First-principles data

tetragonal YPd<sub>5</sub>Sn [#123] by DFT (PBEsol) => volume of the conventional unit cell (Z = 1) 122.8 Å³, volume per atom 17.55 Å³
orthorhombic Ba<sub>2</sub>FeS<sub>4</sub> [#62] by r²SCAN+rVV10 => volume of the conventional unit cell (Z = 4) 710.9 Å³
cubic HfRuAl<sub>2</sub> [#216] by vdW-DF3-opt1 => volume of the conventional unit cell 249.8 Å³, number of atoms in the cell 16
monoclinic Sc<sub>4</sub>Ni<sub>2</sub>In<sub>3</sub>Si [#6] by r2SCAN meta-GGA => volume of the conventional unit cell 189.2 Å³, number of atoms in the cell 10
tetragonal In<sub>2</sub>Au<sub>4</sub>PBi [#139] by HISS (remark: doubtful: it relaxed to a cell whose proportions differ from the given one's by over 8%) => volume of the conventional unit cell (16 atoms) 352.5 Å³
tetragonal Ti<sub>5</sub>In<sub>4</sub> [#139] by DFT (PBEsol) => volume of the conventional unit cell 333.1 Å³, number of atoms in the cell 18
trigonal ordered Na<sub>0.5</sub>Li<sub>1.5</sub>S [#164] by r2SCAN meta-GGA => volume of the conventional unit cell 94.92 Å³, number of atoms in the cell 6
tetragonal V<sub>8</sub>N [#136] by DFT (PBEsol) => volume of the conventional unit cell (18 atoms) 218.2 Å³